Simulation summary

Crystal & Symmetry & System & Theory & Remark & Result \\
\hline
C18H11ClN2S & #2 & - & r2SCAN+rVV10 shifted to the HSE06 gap & - & refractive index at 589 nm for light polarized at 21° to b 1.73; refractive index at 589 nm at 26° to the c axis 1.93; refractive index n at 41° from [100] (λ = 589 nm) 2.17 \\
Pm-3m VTc(110) on I4/mcm CuAl2(110), fit 3 & - & - & r2SCAN+rVV10 & - & work of interfacial separation 3.93 J/m^2; minimum atom–atom distance between film and substrate 2.51 Å; contact potential V_c 0.318 eV \\
Pb2HoAl3O8 & #224 & - & r2SCAN shifted to the HSE06 gap & 4f levels left out & long-wavelength limit of the optical refractive index n_∞ 1.90; ε_∞ 3.62; refractive index at 589 nm 1.95; V_d 28; threshold energy for direct absorption of 1 per micrometer 4.44 eV; calculated absorption onset energy minus bandgap 0.36 eV \\
RaRuCl6 & C2/c & - & r2SCAN+rVV10 & - & net magnetization 0.00 μ_B/atom \\
LaAuPb & #194 & - & r2SCAN & - & ε_2^inter(3 eV) 12; ε_2^inter(5 eV) 9.5 \\
WNiB(001) & #62 & nonmagnetic calculation & r2SCAN & - & work function Φ 4.96 eV \\
PtSe & #84 & - & r2SCAN & - & m_e* 0.48 m_0 \\
LiMn2Ga & Fm-3m & - & r2SCAN & - & E_form -0.20 eV atom⁻¹ \\